First-principles data

TiPt3 on 3C-SiC(110)
functional: r²SCAN with HSE06 band edges
remark: this method failed its lab check
electron injection barrier: 0.54 eV
hole injection barrier: 1.68 eV

Cr3Si on Ge (111)
functional: r²SCAN with HSE06 band edges
electron injection barrier: 0.60 eV
hole injection barrier: 0.05 eV

Er on AlP (110)
functional: r²SCAN with HSE06 band edges
remark: this method failed a lab check: a barrier's change between two contacts on one III–V crystal; this method failed a lab check: a barrier's change between two nitrides or other such compounds on Si or Ge; 4f levels left out
electron injection barrier: 0.24 eV
hole injection barrier: 2.02 eV

LaCu2 (0001) [P6/mmm]/Zr2N2S (0001) [P6_3/mmc] interface
functional: r²SCAN+rVV10 with HSE06 band edges
remark: this method failed a lab check: a barrier's change between two metals on one substrate
electron injection barrier: -0.224 eV
hole injection barrier: 1.66 eV

Fe3Si (110) [Fm-3m]/LaAlO3 (110) [Pm-3m] interface
functional: r²SCAN+rVV10 with HSE06 band edges
remark: this method failed a lab check: a barrier's change between two metals on one substrate
electron injection barrier: 0.883 eV
hole injection barrier: 3.99 eV

Hf (0001) [P6_3/mmc]/InN (11-20) [P6_3mc] interface
functional: r²SCAN+rVV10 with HSE06 band edges
remark: this method failed a lab check: a barrier's change between two metals on one substrate
electron injection barrier: -0.57 eV
hole injection barrier: 1.25 eV

Cu6Sn5 (100) [C2/c]/NaBr (110) [Fm-3m] interface
functional: r²SCAN+rVV10 with HSE06 band edges
remark: this method failed a lab check: a barrier's change between two metals on one substrate
electron injection barrier: 1.94 eV
hole injection barrier: 3.39 eV

Yb on SiGe(001)
functional: r²SCAN with HSE06 band edges
remark: this method failed a lab check: a barrier's change between two nitrides or other such compounds on Si or Ge
electron injection barrier: 0.265 eV
hole injection barrier: 0.769 eV

PtSi on Si(111), with segregated Ti
functional: r²SCAN with HSE06 band edges
remark: this method failed its lab check
electron injection barrier: 0.51 eV
hole injection barrier: 0.61 eV

film of a-Nb0.9Mg0.1O1.43N0.61 on GaN
functional: r²SCAN with hybrid band edges
remark: a learned potential made the glass; this method failed a lab check: barrier for electrons
conduction band discontinuity ΔEc (positive if higher in Nb0.9Mg0.1O1.43N0.61): 0.121 eV

TiN (100) [Fm-3m]/SrZrO3 (010) [Pnma] interface
functional: r²SCAN+rVV10 with HSE06 band edges
remark: this method failed a lab check: a barrier's change between two metals on one substrate
electron injection barrier: 1.04 eV
hole injection barrier: 4.26 eV

RhPb on Si(001)
functional: r²SCAN with HSE06 band edges
remark: this method failed its lab check
electron injection barrier: 0.67 eV
hole injection barrier: 0.44 eV

Ca (111) bonded to YVO4 (100) (zircon type)
functional: r²SCAN+rVV10 with HSE06 band edges
electron injection barrier: 0.08 eV

Ni3S2 (10-11) [R32]/MgAl2Se4 (0001) [R-3m] interface
functional: r²SCAN+rVV10 with HSE06 band edges
remark: this method failed a lab check: a barrier's change between two metals on one substrate
electron injection barrier: 1.02 eV
hole injection barrier: 0.934 eV

CoSi2 (110) [Fm-3m]/LuTaO4 (010) [P2/c] interface
functional: r²SCAN+rVV10 with HSE06 band edges
remark: this method failed a lab check: a barrier's change between two metals on one substrate
electron injection barrier: 0.862 eV
hole injection barrier: 4.85 eV

Ti2AlC (0001) [P6_3/mmc]/CaZrO3 (100) [Pnma] interface
functional: r²SCAN+rVV10 with HSE06 band edges
remark: this method failed a lab check: a barrier's change between two metals on one substrate
electron injection barrier: 0.71 eV
hole injection barrier: 4.92 eV

MoP2 (010) [Cmc2_1]/PtO2 (110) [Pnnm] interface
functional: r²SCAN+rVV10 with HSE06 band edges
remark: this method failed a lab check: a barrier's change between two metals on one substrate
electron injection barrier: 0.777 eV
hole injection barrier: 1.34 eV

Ir (111)/1L-GaS contact
functional: r²SCAN+rVV10 with HSE06 band edges
remark: this method failed a lab check: a barrier's change between two contacts, against spectra
electron injection barrier: 0.942 eV
hole injection barrier: 2.33 eV

WSi2 on Si (111), with segregated Cl
functional: r²SCAN with HSE06 band edges
remark: this method failed its lab check
electron injection barrier: 0.37 eV
hole injection barrier: 0.75 eV

Cd (0001) bonded to SrSnO3 (001) (orthorhombic perovskite type)
functional: r²SCAN+rVV10 with HSE06 band edges
electron injection barrier: 0.29 eV

Ru (0001)/1L-HfS2 contact
functional: r²SCAN+rVV10 with HSE06 band edges
remark: this method failed a lab check: a barrier's change between two contacts, against spectra
electron injection barrier: 0.332 eV
hole injection barrier: 1.721 eV

NbGa3 on InGaP2 (001)
functional: r²SCAN with HSE06 band edges
remark: this method failed its lab check
electron injection barrier: 0.79 eV
hole injection barrier: 0.94 eV

TiAl (110) [P4/mmm]/GaAs (110) [F-43m] interface, fit 2
functional: r²SCAN+rVV10 with HSE06 band edges
remark: this method failed a lab check: a barrier's change between two metals on one substrate
electron injection barrier: 0.696 eV
hole injection barrier: 0.609 eV

Rh2P on diamond (100)
functional: r²SCAN with HSE06 band edges
remark: this method failed its lab check
electron injection barrier: 4.54 eV
hole injection barrier: 0.75 eV

Yb on 6H-SiC (0001)
functional: r²SCAN with HSE06 band edges
remark: this method failed its lab check
electron injection barrier: 1.23 eV
hole injection barrier: 1.68 eV

W (110) bonded to Mg-terminated KMgF3 (001) (cubic perovskite type)
functional: r²SCAN+rVV10 with HSE06 band edges
electron injection barrier: 4.30 eV

P-6m2 LiPd(10-11) on F-43m ZnS(110)
functional: r²SCAN+rVV10 with HSE06 band edges
remark: this method failed a lab check: a barrier's change between two metals on one substrate
electron injection barrier: 1.49 eV
hole injection barrier: 1.91 eV

LiGa (111) [Fd-3m]/K2Te (111) [Fm-3m] interface
functional: r²SCAN+rVV10 with HSE06 band edges
remark: this method failed a lab check: a barrier's change between two metals on one substrate
electron injection barrier: 0.94 eV
hole injection barrier: 1.84 eV

Hf2Si on AlN (0001)
functional: r²SCAN with HSE06 band edges
remark: this method failed its lab check
electron injection barrier: 2.59 eV
hole injection barrier: 3.02 eV

MoN (10-10) [P6_3mc]/VFeSb (100) [F-43m] interface
functional: r²SCAN+rVV10 with HSE06 band edges
remark: this method failed a lab check: a barrier's change between two metals on one substrate
electron injection barrier: 0.78 eV
hole injection barrier: 0.66 eV

film of a-Hf0.6Ba0.4O1.6 on 4H-SiC
functional: r²SCAN with hybrid band edges
remark: a learned potential made the glass; this method failed a lab check: barrier for electrons
conduction band discontinuity ΔEc (positive if higher in Hf0.6Ba0.4O1.6): 0.399 eV

P6/mmm TaB2(0001) on I-42d ZnSiAs2(101)
functional: r²SCAN+rVV10 with HSE06 band edges
remark: this method failed a lab check: a barrier's change between two metals on one substrate
electron injection barrier: 1.24 eV
hole injection barrier: 0.456 eV